{"formula": "P-31m Ta2N(10-10) on P21/m HfS3(001)", "xc": "r²SCAN+rVV10 with HSE06 band edges", "remark": "this method failed a lab check: a barrier's change between two metals on one substrate", "Schottky barrier to the conduction band [eV]": 0.16, "Schottky barrier to the valence band [eV]": 1.78}
{"formula": "InGaP2 (110) contacted by MnSi", "xc": "r²SCAN with HSE06 band edges", "remark": "this method failed a lab check: a barrier's change between two contacts on one III–V crystal; this method failed a lab check: a barrier's change between two nitrides or other such compounds on Si or Ge", "Schottky barrier to the conduction band [eV]": 0.75, "Schottky barrier to the valence band [eV]": 0.98}
{"formula": "W (110)/KCl (001) interface", "xc": "r²SCAN+rVV10 with HSE06 band edges", "Schottky barrier to the conduction band [eV]": 2.43}
{"formula": "TiS2 (0001) (P-3m1) covered by Ti9Se2 (010) (Pbam)", "xc": "r²SCAN+rVV10 with HSE06 band edges", "remark": "this method failed a lab check: a barrier's change between two metals on one substrate", "Schottky barrier to the conduction band [eV]": 0.215, "Schottky barrier to the valence band [eV]": 0.399}
{"formula": "P63/mcm Ti5Si3(10-10) on I4/mmm Ba4Sb2O(001)", "xc": "r²SCAN+rVV10 with HSE06 band edges", "remark": "this method failed a lab check: a barrier's change between two metals on one substrate", "Schottky barrier to the conduction band [eV]": -0.07, "Schottky barrier to the valence band [eV]": 1.02}
{"formula": "β-Ga2O3 (100) contacted by Mg2Y", "xc": "r²SCAN with HSE06 band edges", "remark": "this method failed its lab check", "Schottky barrier to the conduction band [eV]": -0.01, "Schottky barrier to the valence band [eV]": 4.20}
{"formula": "Imm2 Cu2SnTe3(010) on Ia-3 Lu2O3(110)", "xc": "r²SCAN+rVV10 with HSE06 band edges", "remark": "this method failed a lab check: a barrier's change between two metals on one substrate", "Schottky barrier to the conduction band [eV]": 3.12, "Schottky barrier to the valence band [eV]": 2.60}
{"formula": "AlN (11-20) (P63mc) covered by Ir2P (110) (Fm-3m)", "xc": "r²SCAN+rVV10 with HSE06 band edges", "remark": "this method failed a lab check: a barrier's change between two metals on one substrate", "Schottky barrier to the conduction band [eV]": 3.03, "Schottky barrier to the valence band [eV]": 2.61}
{"formula": "CrSi on InGaP2(001)", "xc": "r²SCAN with HSE06 band edges", "remark": "this method failed a lab check: a barrier's change between two contacts on one III–V crystal; this method failed a lab check: a barrier's change between two nitrides or other such compounds on Si or Ge", "Schottky barrier to the conduction band [eV]": 0.812, "Schottky barrier to the valence band [eV]": 0.921}
{"formula": "SiGe (001) contacted by PdSn3", "xc": "r²SCAN with HSE06 band edges", "remark": "this method failed its lab check", "Schottky barrier to the conduction band [eV]": 0.72, "Schottky barrier to the valence band [eV]": 0.31}
{"formula": "Si (110) contacted by ScPt3", "xc": "r²SCAN with HSE06 band edges", "remark": "this method failed its lab check", "Schottky barrier to the conduction band [eV]": 0.59, "Schottky barrier to the valence band [eV]": 0.53}
{"formula": "monolayer arsenene contacted by Cu (100)", "xc": "r²SCAN+rVV10 with HSE06 band edges", "remark": "this method failed a lab check: a barrier's change between two contacts, against spectra", "Schottky barrier to the conduction band [eV]": 0.707, "Schottky barrier to the valence band [eV]": 1.397}
{"formula": "CdZnTe2 (001) contacted by RuZn3", "xc": "r²SCAN with HSE06 band edges", "remark": "this method failed its lab check", "Schottky barrier to the conduction band [eV]": 0.55, "Schottky barrier to the valence band [eV]": 0.93}
{"formula": "InGaAs2 (001) contacted by TiAl", "xc": "r²SCAN with HSE06 band edges", "remark": "this method failed a lab check: a barrier's change between two contacts on one III–V crystal; this method failed a lab check: a barrier's change between two nitrides or other such compounds on Si or Ge", "Schottky barrier to the conduction band [eV]": -0.197, "Schottky barrier to the valence band [eV]": 0.716}
{"formula": "monolayer HfS2 contacted by 1T-TaSe2", "xc": "r²SCAN+rVV10 with HSE06 band edges", "remark": "this method failed a lab check: a barrier's change between two contacts, against spectra", "Schottky barrier to the conduction band [eV]": 0.326, "Schottky barrier to the valence band [eV]": 1.73}
{"formula": "MgGeN2 (100) (Pna21) covered by TaP (001) (I41md)", "xc": "r²SCAN+rVV10 with HSE06 band edges", "remark": "this method failed a lab check: a barrier's change between two metals on one substrate", "Schottky barrier to the conduction band [eV]": 1.34, "Schottky barrier to the valence band [eV]": 2.83}
{"formula": "Ir (001)/Hf-terminated SrHfO3 (010) interface", "xc": "r²SCAN+rVV10 with HSE06 band edges", "Schottky barrier to the conduction band [eV]": 3.08}
{"formula": "Cu3TaSe4 (110) (P-43m) covered by Pt2B (0001) (P63/mmc)", "xc": "r²SCAN+rVV10 with HSE06 band edges", "remark": "this method failed a lab check: a barrier's change between two metals on one substrate", "Schottky barrier to the conduction band [eV]": 1.27, "Schottky barrier to the valence band [eV]": 1.12}
{"formula": "BAs (001) contacted by Fe3Si", "xc": "r²SCAN with HSE06 band edges", "remark": "this method failed a lab check: a barrier's change between two contacts on one III–V crystal; this method failed a lab check: a barrier's change between two nitrides or other such compounds on Si or Ge", "Schottky barrier to the conduction band [eV]": 1.33, "Schottky barrier to the valence band [eV]": 0.43}
{"formula": "CdF2 (111) (Fm-3m) covered by HoRh (110) (Pm-3m)", "xc": "r²SCAN+rVV10 with HSE06 band edges", "remark": "this method failed a lab check: a barrier's change between two metals on one substrate; 4f levels left out", "Schottky barrier to the conduction band [eV]": -0.0440, "Schottky barrier to the valence band [eV]": 5.27}
{"formula": "monolayer HfSe2 contacted by Au (110)", "xc": "r²SCAN+rVV10 with HSE06 band edges", "remark": "this method failed a lab check: a barrier's change between two contacts, against spectra", "Schottky barrier to the conduction band [eV]": 0.228, "Schottky barrier to the valence band [eV]": 0.908}
{"formula": "Cmcm YGe3(010) on I41/amd ScPO4(110)", "xc": "r²SCAN+rVV10 with HSE06 band edges", "remark": "this method failed a lab check: a barrier's change between two metals on one substrate", "Schottky barrier to the conduction band [eV]": 1.14, "Schottky barrier to the valence band [eV]": 5.57}
{"formula": "HgCdTe2 (100) (P-4m2) [zincblende (110)] covered by Cu6Sn5 (001) (C2/c)", "xc": "r²SCAN+rVV10 with HSE06 band edges", "remark": "this method failed a lab check: a barrier's change between two metals on one substrate", "Schottky barrier to the conduction band [eV]": -0.120, "Schottky barrier to the valence band [eV]": 0.552}
{"formula": "Si (111) contacted by MoSi2, with In segregated at the interface", "xc": "r²SCAN with HSE06 band edges", "remark": "this method failed its lab check", "Schottky barrier to the conduction band [eV]": 0.60, "Schottky barrier to the valence band [eV]": 0.52}
{"formula": "Nb2O5 (100) (C2/c) covered by Hf2S (0001) (P63/mmc)", "xc": "r²SCAN+rVV10 with HSE06 band edges", "remark": "this method failed a lab check: a barrier's change between two metals on one substrate", "Schottky barrier to the conduction band [eV]": 0.70, "Schottky barrier to the valence band [eV]": 3.41}
{"formula": "ZnTe (110) contacted by Er3Si5", "xc": "r²SCAN with HSE06 band edges", "remark": "this method failed a lab check: a barrier's change between two contacts on one III–V crystal; this method failed a lab check: a barrier's change between two nitrides or other such compounds on Si or Ge; 4f levels left out", "Schottky barrier to the conduction band [eV]": 0.79, "Schottky barrier to the valence band [eV]": 1.17}
{"formula": "Cmcm ZrSi2(001) on C2/c Ta2O5(100)", "xc": "r²SCAN+rVV10 with HSE06 band edges", "remark": "this method failed a lab check: a barrier's change between two metals on one substrate", "Schottky barrier to the conduction band [eV]": 0.369, "Schottky barrier to the valence band [eV]": 4.32}
{"formula": "CsCl (110) (Pm-3m) covered by Nb (110) (Im-3m)", "xc": "r²SCAN+rVV10 with HSE06 band edges", "remark": "this method failed a lab check: a barrier's change between two metals on one substrate", "Schottky barrier to the conduction band [eV]": 1.41, "Schottky barrier to the valence band [eV]": 5.18}
{"formula": "Fm-3m Ir(100) on C2/m Ga2O3(100)", "xc": "r²SCAN+rVV10 with HSE06 band edges", "remark": "this method failed a lab check: a barrier's change between two metals on one substrate", "Schottky barrier to the conduction band [eV]": 0.779, "Schottky barrier to the valence band [eV]": 3.39, "expt.": "Ir on Ga2O3 (β): Schottky barrier for electrons = 1.29 eV (n-type, e-beam evaporated contact, ideality factor 1.45, I-V)"}
{"formula": "InF3 (10-14) (R-3c) covered by W (100) (Pm-3n)", "xc": "r²SCAN+rVV10 with HSE06 band edges", "remark": "this method failed a lab check: a barrier's change between two metals on one substrate", "Schottky barrier to the conduction band [eV]": 1.23, "Schottky barrier to the valence band [eV]": 5.21}
{"formula": "Si (001) contacted by AuSn", "xc": "r²SCAN with HSE06 band edges", "remark": "this method failed its lab check", "Schottky barrier to the conduction band [eV]": 0.65, "Schottky barrier to the valence band [eV]": 0.47}
{"formula": "C2/m Nb6C5(021) on P4mm PbTiO3(100)", "xc": "r²SCAN+rVV10 with HSE06 band edges", "remark": "this method failed a lab check: a barrier's change between two metals on one substrate", "Schottky barrier to the conduction band [eV]": 0.29, "Schottky barrier to the valence band [eV]": 2.57}